Calculations on chalcopyrite magnesium silicon arsenide with HSE06 with spin-orbit coupling yield an n-side electron DOS mass of 0.37 m_0 and a calculated smallest vertical gap relative to the band gap E_g of 0.00 eV.